Simulation summary

| compound | space group | system | method | κL along a [W/mK] | lattice thermal conductivity along the b axis [W/mK] | c-axis phonon thermal conductivity kph [W/mK] |
|---|---|---|---|---|---|---|
| Gd2GeO5 | C2/c | 600 K | r²SCAN | 1.6 | 1.5 | 1.6 |